Simulation summary

Calculations on Ca16Si3Sb2Te7 (#1) with r²SCAN yield a volume of the unit cell (Z = 1) of 826.8 Å³.

With LDA, we obtain for w-indium mononitride a volume of the unit cell (4 atoms) of 59.93 Å³.

Calculations on SrCmN2 (#166) with r²SCAN yield a volume of the unit cell (hexagonal axes) of 200.8 Å³ and a number of atoms in the cell of 12.

With r²SCAN, we obtain for CsBr2F7 (#14) a volume of the unit cell (40 atoms) of 751.2 Å³.

With r²SCAN, we obtain for Si3N4 (trisilicon tetranitride) (#143) a volume of the unit cell of 437.6 Å³ and a number of formula units Z of 6.

With HSEsol, we obtain for CdZnSiAs2S (#36) a volume of the unit cell of 529.2 Å³ and a number of formula units Z of 4.

With GGA-PBEsol, we obtain for ZrPtGe (#216) a volume of the unit cell of 230.7 Å³ and a number of atoms in the cell of 12.

Calculations on Ni2InSb (#31) with GGA-PBEsol (remark: doubtful: it relaxed to a cell whose proportions differ from the given one's by over 8%) yield a volume of the unit cell of 129.5 Å³ and a number of formula units Z of 2.

With PET-MAD-S 1.6 (machine-learned potential), we obtain for ScGa2AlN4 (Pm) a volume of the unit cell of 94.84 Å³, a number of formula units Z of 1 and a volume per atom of 11.86 Å³.

With SevenNet-0 (machine-learned potential), we obtain for NbZrO4 (#115) a volume of the unit cell (6 atoms) of 68.44 Å³.

Calculations on Hf3Cu4Ga2 (#189) with PET-OMAD-S (machine-learned potential) yield a volume of the unit cell (9 atoms) of 137.9 Å³ and a volume per atom of 15.32 Å³.

With r2SCAN+rVV10, we obtain for BiHg4Se2Cl5 (P21/c) a volume of the unit cell (48 atoms) of 1382 Å³.

With HSE, we obtain for SrAu2TiO4 (#15) a volume of the unit cell of 482.9 Å³ and a number of formula units Z of 4.

With GGA-PBEsol, we obtain for layered perovskite dipotassium nickel tetrafluoride a volume of the unit cell of 207.5 Å³, a number of atoms in the cell of 14 and a volume per atom of 14.82 Å³.

Calculations on SrY2Si2S8 (#9) with r²SCAN yield a volume of the unit cell (52 atoms) of 1202 Å³.

With PET-OMat-S+D3(BJ) (machine-learned potential), we obtain for Sn3GeS4Se4 (P3m1) a volume of the unit cell of 280.2 Å³, a number of formula units Z of 1 and a volume per atom of 23.35 Å³.

Calculations on Ag2Te2S (C2/m) with PET-OMAD-S (machine-learned potential) yield a volume of the unit cell of 523.1 Å³, a number of formula units Z of 4 and a volume per atom of 26.16 Å³.

Calculations on PtS2 (platinum disulphide) (#227) with r²SCAN yield a volume of the unit cell of 999.9 Å³ and a number of atoms in the cell of 48.

Calculations on Ag2LiSbS4 (I-42m) with HSE yield a volume of the unit cell (16 atoms) of 381.6 Å³ and a volume per atom of 23.85 Å³.

Calculations on erlichmanite (osmium(IV) sulfide) with BLYP yield a volume of the unit cell of 194.3 Å³, a number of formula units Z of 4 and a volume per atom of 16.19 Å³.

With r2SCAN+U, we obtain for Sr3Bi2Co2O9 (#5) a volume of the unit cell of 955.5 Å³ and a number of atoms in the cell of 64.

With optB88-vdW, we obtain for VSi2 (vanadium disilicide) (#139) a volume of the unit cell of 78.83 Å³ and a number of atoms in the cell of 6.

Calculations on SrMg2 (#227) with r²SCAN yield a volume of the unit cell of 755.3 Å³, a number of formula units Z of 8 and a volume per atom of 31.47 Å³.

With LDA, we obtain for lithium oxide bromide antiperovskite a volume of the unit cell (5 atoms) of 58.50 Å³.